Calculated properties

Q: What does r2SCAN give for FePd2Ni6 [C2/m]?
A: The total magnetic moment is 7.98 μB per formula unit.

Q: What does r2SCAN give for Ca4Ir6O19 [I23, #197]?
A: The total magnetic moment is 0.00 μB per formula unit.

Task: estimate the r2SCAN result for AgNpO4 [P2_1/c, #14].
Answer: total magnetic moment 0.00 μB per formula unit

Q: What does r2SCAN give for La3O4Br [R-3m, #166]?
A: The total magnetic moment is 0.00 μB per formula unit.

Q: What does r2SCAN give for CsTiF5 [P4/m, #83]?
A: The total magnetic moment is 0.00 μB per formula unit.

Q: What does r2SCAN give for Bi4ZrSi5O18 [Pm, #6]?
A: The total magnetic moment is 0.00 μB per formula unit.

Q: What does MS2 give for Fe7PtPd6 [P4/mmm] (remark: another spin order may be lower)?
A: The total magnetic moment is 23.54 μB per formula unit.

Q: What does r2SCAN give for YTl2 [Imma, #74]?
A: The total magnetic moment is 0.00 μB per formula unit.

Task: estimate the PBE+U result for Sr4RhMnO8 [P4/mmm, #123] (remark: another spin order may be lower).
Answer: total magnetic moment 4.30 μB per formula unit

Q: What does r²SCAN+rVV10 give for K8Hg2In5VTe16 [P-42m]?
A: The total magnetic moment is 0.00 μB per formula unit.

Q: What does r²SCAN+rVV10 give for orthorhombic cesium lead tribromide?
A: The total magnetic moment is 0.00 μB per formula unit.

Q: What does PBEsol give for Ce4Cu4O4TeS3 [I4mm, #107] (remark: another spin order may be lower)?
A: The total magnetic moment is 3.94 μB per formula unit.